First-principles data

Within r2SCAN, a La₂Mg₄RhIr(001) slab (Amm2) (top layer La, then 2 Mg) is found to have a γ_avg of 0.82 J/m2 and a mean direction-averaged surface stress (tensile positive) of 1.5 N/m.
Within r2SCAN, a cubic Laves phase EuAl₂(111) slab (top layer Al, then Eu and, on the other side, top layer Eu, then 3 Al) is found to have a γ_avg of 1.12 J/m2 and a mean direction-averaged surface stress (tensile positive) of 1.2 N/m.
Within r2SCAN, an AgInSbS₄(011) slab (Imma) (top layer In, then Ag and, on the other side, top layer Ag, then 4 S) is found to have a γ_avg of 0.40 J/m2 and a mean direction-averaged surface stress (tensile positive) of 0.5 N/m.
a Ba₂MnS₃(001) slab (Pnma) (top layer Ba, then S and, on the other side, top layer Mn, then S) was studied in r2SCAN+rVV10, where its γ_avg equals 0.66 J/m2 and its mean direction-averaged surface stress (tensile positive) equals 0.5 N/m.